DFT results

| crystal | method | remark | result |
|---|---|---|---|
| melt-quenched amorphous AlMgSiBON (19.6 at.% Al, 10.5 at.% Mg, 8.2 at.% Si, 7.3 at.% B, 28.8 at.% O and 25.6 at.% N) | r2SCAN+rVV10 | a learned potential made the glass | isochoric specific heat capacity from harmonic phonons at 100 K 0.234 J g⁻¹ K⁻¹; isochoric specific heat capacity from harmonic phonons at 150 K 0.410 J g⁻¹ K⁻¹; isochoric specific heat capacity from harmonic phonons at 200 K 0.565 J g⁻¹ K⁻¹; isochoric specific heat capacity from harmonic phonons at 250 K 0.694 J g⁻¹ K⁻¹; isochoric specific heat capacity from harmonic phonons at 300 K 0.799 J g⁻¹ K⁻¹; isochoric specific heat capacity from harmonic phonons at 400 K 0.951 J g⁻¹ K⁻¹ |
| melt-quenched amorphous aluminum silicon zirconium oxide (Si/(Al+Si+Zr) = 0.16, Zr/(Al+Si+Zr) = 0.11) | r2SCAN+rVV10 | a learned potential made the glass | isochoric specific heat capacity from harmonic phonons at 500 K 0.903 J g⁻¹ K⁻¹; isochoric specific heat capacity from harmonic phonons at 600 K 0.952 J g⁻¹ K⁻¹ |
| melt-quenched amorphous zirconium tantalum oxide (Zr₀.₉₁Ta₀.₀₉O₂.₀₄₅) | r2SCAN+rVV10 | a learned potential made the glass | isochoric specific heat capacity from harmonic phonons at 100 K 0.167 J g⁻¹ K⁻¹; isochoric specific heat capacity from harmonic phonons at 150 K 0.264 J g⁻¹ K⁻¹; isochoric specific heat capacity from harmonic phonons at 200 K 0.339 J g⁻¹ K⁻¹; isochoric specific heat capacity from harmonic phonons at 250 K 0.395 J g⁻¹ K⁻¹; isochoric specific heat capacity from harmonic phonons at 300 K 0.435 J g⁻¹ K⁻¹; isochoric specific heat capacity from harmonic phonons at 400 K 0.485 J g⁻¹ K⁻¹ |
| melt-quenched amorphous SiBON (31 at.% Si, 7.7 at.% B, 36.8 at.% O and 24.5 at.% N) | r2SCAN+rVV10 | a learned potential made the glass | isochoric specific heat capacity from harmonic phonons at 500 K 1.00 J g⁻¹ K⁻¹; isochoric specific heat capacity from harmonic phonons at 600 K 1.08 J g⁻¹ K⁻¹ |
| melt-quenched amorphous tantalum aluminum titanium oxide (Al/(Ta+Al+Ti) = 0.29, Ti/(Ta+Al+Ti) = 0.17) | r2SCAN+rVV10 | a learned potential made the glass | isochoric specific heat capacity from harmonic phonons at 500 K 0.456 J g⁻¹ K⁻¹; isochoric specific heat capacity from harmonic phonons at 600 K 0.475 J g⁻¹ K⁻¹ |
| melt-quenched amorphous Ta-Nb-O (cation ratio Ta:Nb = 54:46) | r2SCAN+rVV10 | a learned potential made the glass; the cells have voids | isochoric specific heat capacity from harmonic phonons at 100 K 0.152 J g⁻¹ K⁻¹; isochoric specific heat capacity from harmonic phonons at 150 K 0.225 J g⁻¹ K⁻¹; isochoric specific heat capacity from harmonic phonons at 200 K 0.282 J g⁻¹ K⁻¹; isochoric specific heat capacity from harmonic phonons at 250 K 0.325 J g⁻¹ K⁻¹; isochoric specific heat capacity from harmonic phonons at 300 K 0.357 J g⁻¹ K⁻¹; isochoric specific heat capacity from harmonic phonons at 400 K 0.400 J g⁻¹ K⁻¹ |
| melt-quenched amorphous Se-Sb-S (17 at.% Sb and 10 at.% S, balance Se) | r2SCAN+rVV10 | a learned potential made the glass | isochoric specific heat capacity from harmonic phonons at 500 K 0.300 J g⁻¹ K⁻¹; isochoric specific heat capacity from harmonic phonons at 600 K 0.302 J g⁻¹ K⁻¹ |
| a-Ni-Y-Si (36 at.% Y and 8 at.% Si, balance Ni) | DFT-r2SCAN | a learned potential made the glass | isochoric specific heat capacity from harmonic phonons at 500 K 0.364 J g⁻¹ K⁻¹; isochoric specific heat capacity from harmonic phonons at 600 K 0.366 J g⁻¹ K⁻¹ |
| melt-quenched amorphous aluminum lanthanum yttrium hafnium oxide (La/(Al+La+Y+Hf) = 0.3, Y/(Al+La+Y+Hf) = 0.21, Hf/(Al+La+Y+Hf) = 0.08) | r2SCAN+rVV10 | a learned potential made the glass | isochoric specific heat capacity from harmonic phonons at 500 K 0.508 J g⁻¹ K⁻¹; isochoric specific heat capacity from harmonic phonons at 600 K 0.526 J g⁻¹ K⁻¹ |
| melt-quenched amorphous silicon calcium magnesium oxide (Ca/(Si+Ca+Mg) = 0.36, Mg/(Si+Ca+Mg) = 0.09) | r2SCAN+rVV10 | a learned potential made the glass | isochoric specific heat capacity from harmonic phonons at 500 K 0.928 J g⁻¹ K⁻¹; isochoric specific heat capacity from harmonic phonons at 600 K 0.976 J g⁻¹ K⁻¹ |
| melt-quenched amorphous hafnium tungsten lanthanum oxide (W/(Hf+W+La) = 0.27, La/(Hf+W+La) = 0.23) | r2SCAN+rVV10 | a learned potential made the glass | isochoric specific heat capacity from harmonic phonons at 100 K 0.134 J g⁻¹ K⁻¹; isochoric specific heat capacity from harmonic phonons at 150 K 0.191 J g⁻¹ K⁻¹; isochoric specific heat capacity from harmonic phonons at 200 K 0.234 J g⁻¹ K⁻¹; isochoric specific heat capacity from harmonic phonons at 250 K 0.267 J g⁻¹ K⁻¹; isochoric specific heat capacity from harmonic phonons at 300 K 0.291 J g⁻¹ K⁻¹; isochoric specific heat capacity from harmonic phonons at 400 K 0.323 J g⁻¹ K⁻¹ |
| melt-quenched amorphous Ge-Ga-Te-Se (28 at.% Ga, 26 at.% Te and 17 at.% Se, balance Ge) | r2SCAN+rVV10 | a learned potential made the glass | isochoric specific heat capacity from harmonic phonons at 100 K 0.201 J g⁻¹ K⁻¹; isochoric specific heat capacity from harmonic phonons at 150 K 0.240 J g⁻¹ K⁻¹; isochoric specific heat capacity from harmonic phonons at 200 K 0.258 J g⁻¹ K⁻¹; isochoric specific heat capacity from harmonic phonons at 250 K 0.267 J g⁻¹ K⁻¹; isochoric specific heat capacity from harmonic phonons at 300 K 0.273 J g⁻¹ K⁻¹; isochoric specific heat capacity from harmonic phonons at 400 K 0.278 J g⁻¹ K⁻¹ |